Simulation summary

Calculations on MgSn2GeO4 [Pm] with rVV10 yield a unit cell volume of 140.3 Å³ and a number of formula units Z of 1.
Calculations on Al$_{2}$Ga$_{2}$SbAs$_{3}$ [Pmm2] with DFT-HSE06 yield a unit cell volume of 195.3 Å³, a number of formula units Z of 1 and a volume per atom of 24.41 Å³.
Calculations on TaNbC [P$\bar{3}$m1] with DFT-PBE yield a volume of the conventional unit cell (Z = 2) of 84.46 Å³.
With DFT-PBEsol, we obtain for Sc3RhZn2 [P4/mmm] a volume of the conventional unit cell of 104.3 Å³, a number of atoms in the cell of 6 and a volume per atom of 17.38 Å³.